Simulation summary

When Sr6V9O2S22 (P-1) is calculated with r2SCAN, the CBM effective mass is 32.00 m₀.
When Ge4SeS3 (P-1, no. 2) is calculated with r²SCAN+rVV10, the heat of formation is -0.26 eV atom⁻¹.
We ran HSE06 on MgHgZn2S4 (I-42m, no. 121) and found that its V/N is 22.0 Å³/atom.
We ran HSE06+SOC on the junction between HgMgTe (Hg content 68.75%) and HgCdTe (Hg content 18.75%), coherently strained to (001)-oriented CdTe and found that its conduction band offset of Hg0.1875Cd0.8125Te with respect to Hg0.6875Mg0.3125Te is 0.328 eV, its valence band offset of Hg0.6875Mg0.3125Te with respect to Hg0.1875Cd0.8125Te is 0.067 eV, its computed band gap of Hg0.6875Mg0.3125Te is 0.524 eV and its computed band gap of Hg0.1875Cd0.8125Te is 0.919 eV.
We ran r2SCAN on Rb2PdRh2S4 (Fmmm, no. 69) and found that its S 3p orbital occupancy per atom is 4.6 and its VBM-referenced center of mass of the occupied S 3p partial DOS is -3.66 eV.
We ran r2SCAN on K6RhF12 (P-1, no. 2) and found that its K 3p orbital occupancy per atom is 6.0, its VBM-referenced center of mass of the occupied K 3p partial DOS is -10.55 eV, its Rh 4d orbital occupancy per atom is 6.6, its VBM-referenced center of mass of the occupied Rh 4d partial DOS is -3.21 eV, its F 2p orbital occupancy per atom is 5.6 and its VBM-referenced center of mass of the occupied F 2p partial DOS is -2.61 eV.
We ran derived from AMSET without the carriers' screening of phonons (r²SCAN's bands fitted to HSE06's, with spin-orbit coupling), and from the phonons' Boltzmann equation (r²SCAN) on Ag2MgSnS4 (P-42m, no. 111) and found that its n-type zT_max at 600 K with κ_lat extrapolated from 300 K is 0.453.
When NaAgSe (P4/nmm, no. 129) is calculated with r2SCAN, the C11 is 72.4 GPa, the C12 is 17.9 GPa, the C13 is 28.7 GPa, the C33 is 66.9 GPa, the C44 is 17.8 GPa and the C66 is 15.3 GPa.
When Th5Sc3 (P4/mmm) is calculated with r2SCAN, the free-carrier plasma energy without interband screening is 3.54 eV, the smallest eigenvalue of the unscreened plasma frequency tensor is 2.86 eV, the energy of the lowest plasmon mode is 12.40 eV, the LSPR quality factor −ε′/ε″ (λ = 633 nm) is 0.55, the solar absorptance of an opaque sample is 26 % and the visible transmittance T_vis at a film thickness of 10 nm is 12 %.
We ran r²SCAN+rVV10 on the LiNbO3 (11−20) (lithium niobate type)–TiN (001) interface (remark: this method failed a lab check: a work of adhesion's change between two substrates) and found that its interface separation energy is 1.67 J/m², its adhesion work (no more than twice the surface energy of the metal) is 1.67 J/m² and its contact angle (CA) is 94 degrees.
We ran r2SCAN on Ba3Mo2As4 (C2/m) and found that its V/N is 30.2 Å³/atom.
When sinoite (disilicon dinitride oxide) is calculated with LDA, the polycrystalline shear modulus G is 94.3 GPa, the polycrystalline Young's modulus E is 227 GPa, the isotropic Poisson's ratio is 0.205, the C11 is 305 GPa, the C12 is 76.1 GPa and the C13 is 49.5 GPa. Experiment gives it a shear modulus of 100 GPa (ceramic, 99.6% dense), a Young's modulus of 220 GPa (ceramic, hot-pressed) and a Poisson's ratio of 0.2 (ceramic, hot-pressed).